crystal  space group  theory  result
AgAu3Si  Amm2, No. 38  DFT (r2SCAN)  conventional cell volume (Z = 4) 371.8 Å³
LaPdSi  P-6m2, No. 187  DFT-PBEsol  unit cell volume 65.22 Å³; number of atoms in the cell 3
CsRbSnI6  F-43m, No. 216  DFT-PBE  cell volume V 1709 Å³; number of atoms in the cell 36
PbMg3Zn2Se6  Cm  DFT (r2SCAN)  unit cell volume (24 atoms) 597.3 Å³; volume per atom 24.89 Å³
HfPd2Au6  C2/m  DFT (r2SCAN)  volume of the unit cell (Z = 2) 308.4 Å³
Cu2SnTe3  Imm2  hybrid DFT (HSE06)  unit cell volume 348.0 Å³; number of atoms in the cell 12
La2Zn2Cu  C2/m, No. 12  DFT-PBEsol  volume of the conventional unit cell (20 atoms) 443.5 Å³
LaCuP  P63/mmc, No. 194  r2SCAN+rVV10  unit-cell volume (Z = 2) 118.8 Å³